Q: What does PET-OMat-S (machine-learned potential) give for tetragonal GdNiP2 in P4/nmm?
A: The cell volume V is 134.1 Å³, the number of atoms in the cell is 8 and the volume per atom is 16.76 Å³.

Task: estimate the r2SCAN+rVV10 result for Bi2ZnTiO6 in I4mm.
Answer: unit cell volume (Z = 2) 261.6 Å³

Q: What does PBE+D3(BJ) give for trigonal HfSSe in P3m1?
A: The unit cell volume is 68.60 Å³ and the number of atoms in the cell is 3.

Q: What does DFT-r2SCAN give for monoclinic Zr2Ir2BiAs in Pm?
A: The unit-cell volume (Z = 4) is 497.8 Å³.

Q: What does SevenNet-0 (machine-learned potential) give for Pb3S2Te in P63mc?
A: The volume of the unit cell (12 atoms) is 460.6 Å³ and the volume per atom is 38.38 Å³.

Task: estimate the DFT-PBE result for BaSiSO6 in F-43m.
Answer: cell volume 392.2 Å³ and number of formula units Z 4

Task: estimate the DFT-r2SCAN result for rhombohedral CaMg2Zr3N6 in R3m.
Answer: volume of the conventional unit cell (hexagonal axes, Z = 3) 466.2 Å³

Task: estimate the DFT-r2SCAN result for rhombohedral PbBiSe2 in R-3m.
Answer: volume of the unit cell (hexagonal axes) 344.6 Å³, number of atoms in the cell 12 and volume per atom 28.72 Å³

Task: estimate the DFT-r2SCAN result for AuCu3-type YPd3.
Answer: conventional cell volume 68.71 Å³ and number of formula units Z 1

Task: estimate the r2SCAN+rVV10 result for cubic cesium germanium iodide in Pm-3m.
Answer: unit cell volume 203.1 Å³ and number of formula units Z 1

Q: What does DFT-r2SCAN give for tetragonal V3Mo2 in I4/mmm?
A: The unit cell volume (10 atoms) is 140.8 Å³ and the volume per atom is 14.08 Å³.

Q: What does DFT-PBE give for cubic Mn11Fe12C6 in Fm-3m?
A: The unit cell volume is 1116 Å³ and the number of atoms in the cell is 116.

Q: What does MS-B86bl give for Ca2Al2S5 in Ima2?
A: The cell volume V (Z = 4) is 784.1 Å³.

Task: estimate the DFT-r2SCAN result for orthorhombic CaMg14Al in Amm2.
Answer: conventional cell volume (32 atoms) 739.2 Å³

Task: estimate the r2SCAN+D3 result for tetragonal zircon BiVO4 in I41/amd.
Answer: unit cell volume (24 atoms) 340.6 Å³

Q: What does r2SCAN+rVV10 give for monoclinic Ba2SrCrN3 in P21/m?
A: The unit cell volume (14 atoms) is 304.6 Å³.

Q: What does rev-vdW-DF2 give for rhombohedral Hf5C in R-3m?
A: The cell volume V (hexagonal axes, Z = 3) is 350.5 Å³.

Task: estimate the rVV10 result for orthorhombic silicon monosulfide in Cmc21.
Answer: volume of the unit cell (8 atoms) 178.7 Å³

Q: What does r2SCAN+U give for monoclinic ZnFe4F12 in C2/m?
A: The conventional cell volume (34 atoms) is 448.1 Å³.

Task: estimate the MACE-MPA-0 (machine-learned potential) result for LaHg3Al in I4mm.
Answer: conventional cell volume (10 atoms) 246.9 Å³

Q: What does DFT (LDA) give for cubic CsMoF3 in Pm-3m (remark: doubtful)?
A: The volume of the conventional unit cell is 75.62 Å³ and the number of atoms in the cell is 5.

Q: What does MACE-MPA-0 (machine-learned potential) give for B1 thallium chloride?
A: The unit cell volume is 279.9 Å³ and the number of atoms in the cell is 8.

Q: What does r2SCAN+rVV10 give for orthorhombic Ga4PAs3 in Amm2?
A: The volume of the unit cell is 349.9 Å³ and the number of atoms in the cell is 16.

Q: What does optB86b-vdW give for tetragonal HgSn7F32 in P4/mmm?
A: The unit cell volume (40 atoms) is 542.4 Å³.

Task: estimate the DFT-PBE result for BaMg in Pm-3m.
Answer: unit cell volume (2 atoms) 82.92 Å³ and volume per atom 41.46 Å³

Q: What does r2SCAN+U+rVV10 give for TlFe2SnCl8 in P1?
A: The unit cell volume is 339.6 Å³ and the number of formula units Z is 1.

Task: estimate the r2SCAN+D3(BJ) result for tetragonal Nb2Te in P4/nmm.
Answer: unit cell volume 128.0 Å³, number of formula units Z 2 and volume per atom 21.33 Å³

Q: What does DFT-r2SCAN give for orthorhombic Ra2Ge in Pnma?
A: The unit cell volume (12 atoms) is 517.2 Å³.

Q: What does PET-OMat-S (machine-learned potential) give for tetragonal Pr2SnAu2 in P4/mbm?
A: The volume of the unit cell (10 atoms) is 263.3 Å³.

Q: What does DFT-r2SCAN give for trigonal Sr3Ga3Ge2NbO14 in P321?
A: The unit cell volume is 312.1 Å³, the number of formula units Z is 1 and the volume per atom is 13.57 Å³.

Q: What does DFT-PBEsol give for monoclinic gallium(III) sulfide in Cc?
A: The volume of the unit cell (Z = 4) is 424.6 Å³.

Q: What does mBEEF give for trigonal CsLiTeCl6 in P312?
A: The cell volume V is 302.2 Å³, the number of atoms in the cell is 9 and the volume per atom is 33.58 Å³.